At the r²SCAN+rVV10 level, TiHf2GeO8 (I-4, No. 82) shows a unit cell volume (24 atoms) of 249.4 Å³.